O10Sr4Ti3 (I4/mmm), Sc substituting for Ti by r2SCAN, against HSE06's band edges → donor transition level below the conduction band minimum 3.10 eV, acceptor level above the VBM 0.43 eV, distance of the deepest charge transition level from the closer band edge 0.43 eV, defect emission peak energy 1.86 eV, classical energy barrier to non-radiative capture at the defect 0.80 eV
Ba2Cu2S3 (C2/m), C interstitial by r2SCAN+rVV10, against HSE06's band edges → donor transition level below the conduction band minimum 0.91 eV, acceptor level above the VBM 0.63 eV, distance of the deepest charge transition level from the closer band edge 0.63 eV
Cu3SbSe3 (Pnma), H interstitial by r2SCAN, against HSE06's band edges → donor transition level below the conduction band minimum 0.77 eV, acceptor level above the VBM 0.55 eV, distance of the deepest charge transition level from the closer band edge 0.55 eV, defect formation energy of interstitial hydrogen in the +1 charge state for E_F at the top of the valence band 1.10 eV
BCuHg2Se4 (I-4), Cl interstitial by a hydrogen-like model (on r2SCAN's band mass) (remark: a hydrogen-like estimate) → donor transition level below the conduction band minimum 0.00 eV, distance of the deepest charge transition level from the closer band edge 0.00 eV
Sr9Sn3O2 (P-3m1), interstitial Br by a hydrogen-like model (on r2SCAN's band mass) (remark: a hydrogen-like estimate) → donor transition level below the conduction band minimum 0.00 eV, distance of the deepest charge transition level from the closer band edge 0.00 eV
GeO5Sc2 (C2/c), vanadium substituting for Ge by r2SCAN, against HSE06's band edges → donor transition level below the conduction band minimum 2.82 eV, acceptor level above the VBM 4.33 eV, distance of the deepest charge transition level from the closer band edge 2.82 eV